Computed values

Task: estimate the DFT (r2SCAN) result for K2TlRh3F12 [R-3m].
Answer: K-site V_zz -1.69 ×10²¹ V/m², EFG asymmetry parameter η at the K site 0.00, magnitude of the K quadrupole coupling constant 2.46 MHz, highest K NQR frequency 1.23 MHz, Tl-site V_zz 9.30 ×10²¹ V/m² and EFG asymmetry parameter η at the Tl site 0.00

Q: What does r2SCAN with HSE06 band edges give for N on O's site in CaAlTaO5 [C2/c] (site 4e at 0 0.07 0.25, in the growth that favours it most) (remark: further charges may be stable)?
A: The formation energy E_f of the defect with charge +3 for a Fermi level at the top of the valence band is -2.52 eV, the formation energy E_f of the defect with charge +2 for a Fermi level at the top of the valence band is -1.14 eV, the formation energy E_f of the defect with charge +1 for a Fermi level at the top of the valence band is 0.67 eV, the formation energy E_f of the defect with charge 0 for a Fermi level at the top of the valence band is 2.41 eV and the formation energy E_f of the defect with charge -1 for a Fermi level at the top of the valence band is 4.62 eV.

Q: What does DFT-LDA give for HfCu4Ga [F-43m]?
A: The ΔE_f is -0.2 eV atom⁻¹.

Task: estimate the hybrid DFT (HSE06) result for Mg2CuInSe4 [I-4] (6 GPa).
Answer: cell parameter a 5.704 angstrom, c-axis lattice parameter 11.47 angstrom, ρ 4.832 g cm⁻³, mean nearest-neighbor separation 2.428 angstrom and average of the 4 shortest interatomic distances from the In site 2.542 angstrom

Q: What does r2SCAN+SOC give for Rb3KMo2O8 [P-3m1]?
A: The spin-orbit-induced spin splitting in the valence band is 0.00 meV, the valence-band spin-splitting coefficient α is 0.00 eV Å, the spin splitting of the conduction band is 0.00 meV and the CB spin-splitting coefficient α is 0.00 eV Å.

Task: estimate the DFT (r2SCAN) result for IrCu4Zn [Cmmm].
Answer: ρλ along the worst axis 12.0 ×10⁻¹⁶ Ω m²

Q: What does r2SCAN+U shifted to the HSE06 gap give for FeGaSbO6 [C2/c]?
A: The refractive index in the long-wavelength limit is 2.43, the electronic dielectric constant is 5.93, the real part of the complex refractive index at 589 nm is 3.29, the optical anisotropy Δn in the long-wavelength limit is 0.917, the birefringence Δn at 589 nm is 2.441 and the E_onset (direct absorption, α = 1/μm) is 1.85 eV.

Task: estimate the TASK result for SnZrBr6 [C2/m] (remark: doubtful).
Answer: conduction-band effective mass 1.20 m0

Q: What does r2SCAN+rVV10 give for a random solid solution of Ag0.5Cu0.5InTe2 [I-42d]?
A: The energy of mixing is 4.3 meV/atom, the enthalpic interaction parameter is 0.068 eV per shared site, the ρ is 5.99 g cm⁻³ and the relative volume deviation from Vegard's law is -0.1 %.

Q: What does DFT (r2SCAN) give for Li2PaTi2S6 [C2/m]?
A: The avg. Bader vol. (Li) is 3.8 Å3, the avg. Bader vol. (Pa) is 18.4 Å3, the avg. Bader vol. (Ti) is 10.1 Å3 and the avg. Bader vol. (S) is 28.0 Å3.

Task: estimate the DFT (r2SCAN) result for Rh6Ir2Cu [C2/m].
Answer: unscreened Drude plasma energy 4.40 eV, lowest principal unscreened plasma frequency 4.22 eV, position of the lowest plasmon resonance 8.95 eV, LSPR quality factor −ε′/ε″ (λ = 633 nm) 0.99, opaque-surface solar absorptance α_sol 19 % and luminous transmittance T_lum for a 10 nm thin film 10 %

Task: estimate the hybrid DFT (HSE06) result for Ba2MnO3 [C2/c].
Answer: calculated VBM–CBM gap 3.2 eV